We ran r²SCAN+rVV10 on CsHg3SbO6 (R-3) and found that its rigidity modulus is 14 GPa and its Young's modulus (Y) is 36 GPa.
Measurements on BaY2CuO5 (Pnma) find a Young's modulus of 213 GPa. We ran DFT (r2SCAN) on BaY2CuO5 (Pnma) and found that its rigidity modulus is 71 GPa and its Young's modulus (Y) is 180 GPa.
When CaBe2P2 (P-3m1) is calculated with DFT (r2SCAN), the rigidity modulus is 65.5 GPa and the Young's modulus (Y) is 156 GPa.
We ran DFT (r2SCAN) on RbVO3 (Pbcm) and found that its rigidity modulus is 14 GPa and its Young's modulus (Y) is 36 GPa.
We ran DFT (r2SCAN) on AuBeAl (F-43m) and found that its rigidity modulus is 17.8 GPa and its Young's modulus (Y) is 51 GPa.
When La3Zn11 (Immm) is calculated with DFT (PBE), the rigidity modulus is 29.2 GPa and the Young's modulus (Y) is 76 GPa.
When TiVSi (Pnma) is calculated with DFT (r2SCAN), the rigidity modulus is 101 GPa and the Young's modulus (Y) is 253 GPa.
When lautite (CuAsS) (Pnma) is calculated with DFT (r2SCAN), the rigidity modulus is 34.6 GPa and the Young's modulus (Y) is 90 GPa.